Simulation summary

Rb$_{2}$GeClBr$_{5}$ in I4mm, +2.4% biaxial strain parallel to (001) / PBEsol+D3 / m$_{e}$*: 0.46 m_0
Ga$_{3}$RhSr$_{4}$ in Pmm2 / r2SCAN / resistivity × MFP, worst axis: 46.5 ×10⁻¹⁶ Ω m²
GaLa$_{3}$O$_{6}$ in Cmc2$_{1}$, $\mathrm{La_{i}}$ / r2SCAN with HSE06 band edges / zero-phonon line energy E$_{ZPL}$ for capture of an electron by the defect with charge +2: 2.99 eV / d$_{FC}$ (electron capture, initial charge state +2): 1.04 eV / mean phonon energy E$_{ph}$ for capture of an electron by the +2 charge state: 53 meV / lower bound on the Huang–Rhys factor S for electron capture in charge state +2: 19.5 / classical activation energy for non-radiative electron capture by a centre of charge +2: 0.91 eV / luminescence band maximum for radiative capture of an electron by the defect with charge +2: 1.95 eV
AlGaZnO$_{4}$ in Imma, $\mathrm{Eu_{Zn}}$, under the most favorable growth conditions for the defect / r2SCAN with HSE06 band edges / formation energy ΔE$_{f}$ with the Fermi level at the center of the bandgap: 1.20 eV
TiMgAg$_{2}$Se$_{4}$ in I-4 / r2SCAN and r2SCAN+rVV10 / maximum polar-mode LO frequency ω$_{LO}$: 349 1/cm
Sr3Fe2O5 in Immm / r2SCAN+U / c$_{V}$(298 K): 0.472 J/g·K
AcSrB$_{12}$ in Fm-3m / r2SCAN / ε′(633 nm): 3.9 / optical dielectric constant (imaginary part, 633 nm): 0.68
ordered W$_{0.5}$Mo$_{0.5}$F$_{3}$ in R-3, (0001) surface plane, half a layer of Mo termination above 3 F / r2SCAN+U / Mo surface-atom displacement along the outward normal, referenced to the slab center: -1.03 Å
Ge$_{0.09}$Sb$_{0.15}$Te$_{0.32}$S$_{0.44}$ glass / r2SCAN+rVV10 (remark: a learned potential made the glass) / c$_{v}$ (harmonic, 500 K): 0.305 J/g·K / c$_{v}$ (harmonic, 600 K): 0.307 J/g·K
AgNa$_{5}$F$_{6}$ in C2/m / r2SCAN / valence-band separation E$_{v1}$ − E$_{v2}$: 0.01 eV
Rb$_{8}$O$_{3}$Cl$_{2}$ in C2/m / r2SCAN+rVV10 / average partial charge on rubidium by Bader partitioning: 0.78 e / average partial charge on oxygen by Bader partitioning: -1.48 e / average partial charge on chlorine by Bader partitioning: -0.88 e
Ta$_{2}$Cd$_{4}$O$_{9}$ in P-3c1 / Boltzmann equation in r2SCAN / fractional contribution of intermode tunnelling to κ$_{ph}$ at T = 300 K from the phonon Boltzmann equation in r2SCAN: 13.75 % / max-to-min anisotropy ratio of the phonon thermal conductivity at 300 K from r²SCAN BTE calculations: 1.01 / lattice thermal conductivity along the least conductive direction at 300 K (BTE, r2SCAN): 3.61 W m-1 K-1 / average relative linewidth ⟨Γ/ω⟩ at 300 K from the r2SCAN phonon Boltzmann equation: 3.38 % / r2SCAN direction-averaged lattice thermal conductivity κ$_{L}$ at 300 K: 3.62 W m-1 K-1
Pt$_{2}$LaB in P6$_{2}$22, $\mathrm{V_{La}}^{×}$, under lanthanum-rich conditions / r2SCAN / E$_{f}$: 3.8 eV
C7H5BF2O3 in P21/c / r2SCAN+rVV10 / hole effective mass at 3° from the a axis: 1.5 m_0 / effective mass of holes at 3° to the ab-plane normal: 9.3 m_0 / effective hole mass parallel to b: 11 m_0
low quartz (silicon(IV) oxide), $\mathrm{Cu_{i}}$-$\mathrm{B_{Si}}$ / r2SCAN (remark: the host may rearrange around B_Si–Cu_i(-2)) / metastable transition level ε(−2/−1) measured from the VBM: 5.30 eV
AgBa$_{2}$Ge$_{2}$Si in Fmmm / r2SCAN / average partial charge on barium by Bader partitioning: 1.26 e / average partial charge on silver by Bader partitioning: -0.47 e / average partial charge on germanium by Bader partitioning: -0.76 e / average partial charge on silicon by Bader partitioning: -0.54 e
In2Al3As3Bi2 in R3m / r2SCAN / volume: 29 A^3/atom
CrP$_{5}$O$_{15}$ in P2$_{1}$/m / r2SCAN+U+rVV10 / saturation magnetisation μ_0M_s: 0.041 T
Ga$_{2}$Ta$_{3}$Hf in Fmm2 / r2SCAN, Reuss's bound at 300 K / r2SCAN-calculated K$_{Reuss}$ at 300 K: 177.4 GPa
MoSmO$_{4}$F in P2$_{1}$/c, (10-2) surface plane, O termination above F and 2 O / r2SCAN (remark: 4f levels left out) / calculated surface band gap: 4.04 eV
Al$_{5}$Mn$_{2}$Sc in I4/mmm / PBEsol / formation energy per atom: -0.4 eV atom⁻¹
TiAs2O7 in C2/c, electrons / HSE06+SOC / thermoelectric power at 300 K and a carrier density of 1e+18 cm⁻³: -577 μV K⁻¹ / thermoelectric power at 300 K and a carrier density of 1e+19 cm⁻³: -382 μV K⁻¹ / thermoelectric power at 300 K and a carrier density of 1e+20 cm⁻³: -208 μV K⁻¹ / thermoelectric power at 300 K and a carrier density of 1e+21 cm⁻³: -85 μV K⁻¹
La$_{4}$Ca$_{2}$Sb$_{3}$O$_{2}$ in I4/mmm / r2SCAN+rVV10 / unscreened free-carrier plasma energy ħω_p: 2.47 eV / minimum principal-axis bare plasma energy ħω_p,min: 0.33 eV / lowest plasmon energy: 12.97 eV / percentage of solar radiation absorbed by an opaque slab: 64 % / visible light transmittance of a 10 nm film: 56 % / energy width ΔE of the hyperbolic window: 0.06 eV
Cd3SnBr8 in R-3m / r2SCAN+rVV10 shifted to the HSE06 gap / ordinary refractive index at 589 nm: 2.18 / refractive index n$_{c}$ at 589 nm: 2.12